First-principles data

At the r2SCAN+rVV10 level, amorphous antimony-tellurium-sulfur (21 at.% Sb, 14 at.% Te and 65 at.% S) (remark: a learned potential made the glass) shows a mass per unit volume of 3.83 g cm⁻³.
According to r2SCAN+rVV10, Ag1 Pd1 Rb1 Se2 (P2<sub>1</sub>/m) has a theoretical density of 6.14 g cm⁻³, a signed distance to the hull of all other phases (positive above) of 84 meV/atom and a cohesive energy (E<sub>coh</sub>) of 3.38 eV atom⁻¹.
At the optB86b-vdW level, Po1 Se2 (P-3m1) shows a theoretical density of 7.05 g cm⁻³.
At the HSE06 level, Al7 As16 Ga7 Pb1 Zn1 (C2) shows a theoretical density of 4.77 g cm⁻³ and a signed distance to the hull of all other phases (positive above) of 23 meV/atom.
According to r2SCAN+rVV10, PtTh3Te2 (P4/mmm) has a theoretical density of 11.81 g cm⁻³, a signed distance to the hull of all other phases (positive above) of 218 meV/atom, a cohesive energy (E<sub>coh</sub>) of 6.11 eV atom⁻¹ and a D(E<sub>F</sub>) of 0.79 per eV per atom.
At the r2SCAN level, Ge2 Nb1 (Fddd) shows a theoretical density of 8.08 g cm⁻³, a signed distance to the hull of all other phases (positive above) of 38 meV/atom, a cohesive energy (E<sub>coh</sub>) of 5.02 eV atom⁻¹ and a D(E<sub>F</sub>) of 0.34 per eV per atom. In experiments on Ge2 Nb1 (CrSi2 type, P6222), the density is 8.295 g/cm³ (X-ray density).
At the r2SCAN level, Li3 Ta1 Te4 (I-42m) shows a theoretical density of 4.57 g cm⁻³, a signed distance to the hull of all other phases (positive above) of 90 meV/atom and a cohesive energy (E<sub>coh</sub>) of 3.47 eV atom⁻¹.
At the r2SCAN level, O3 Sm2 (P-3m1) (remark: 4f levels left out) shows a theoretical density of 7.89 g cm⁻³. Measurements on O3 Sm2 (phase not stated) find a density of 7.11 g/cm³.